Computed values

formula  symmetry  system  method  result
(2 1 0) Mg₂Ir₅GaB₂ surface  P4/mbm  outermost layer Mg, subsurface IrGa (out of Ir₃Ga) and Mg and, on the other side, outermost layer Mg, subsurface 2 Ir (out of Ir₃Ga) and Mg  r²SCAN  average surface energy of the two slab faces 2.18 J m-2; mean surface stress (f_xx + f_yy)/2 (tension positive) 2.5 N/m
(1 1 1) LaIrSi surface  P2₁3  outermost layer Ir, subsurface 3 Si and, on the other side, outermost layer La, subsurface Si  r²SCAN  average surface energy of the two slab faces 1.52 J m-2; mean surface stress (f_xx + f_yy)/2 (tension positive) 1.0 N/m
(0001) 4Hc-tantalum diselenide surface  P6₃mc  outermost layer Se, subsurface Ta  r²SCAN+rVV10  average surface energy of the two slab faces 0.19 J m-2; work of cleavage 24.1 meV Å⁻²; mean surface stress (f_xx + f_yy)/2 (tension positive) 0.0 N/m
(0 1 1) Ba₂YCu₂CoO₇ surface  Pmmm  outermost layer half a layer of Ba, subsurface CuO and, on the other side, outermost layer half a layer of Ba, subsurface O  r²SCAN  average surface energy of the two slab faces 0.97 J m-2; mean surface stress (f_xx + f_yy)/2 (tension positive) 1.5 N/m